{"compound": "GdTaRu2", "space_group": "P4/mmm", "method": "DFT-r2SCAN", "shear modulus [GPa]": 68, "Young's modulus [GPa]": 181}
{"compound": "PtIrBa2O6", "space_group": "Fm-3m", "method": "DFT-HSE06", "remark": "not the ground state", "net moment [μB per atom]": 0.3}
{"compound": "MgC2", "space_group": "P42/mnm", "system": "Mo substituting for Mg, 1 in 16", "method": "DFT-HSE06", "remark": "doubtful: it includes the strain energy of another functional's geometry", "substitution energy [eV]": 1.9}
{"compound": "Fr3IO5", "space_group": "Cmcm", "method": "DFT-r2SCAN", "field gradient Vzz (I) [×10²¹ V/m²]": -4.56, "field gradient's asymmetry (I)": 0.48, "quadrupole coupling size (I) [MHz]": 75.8, "highest NQR line (I) [MHz]": 21.8}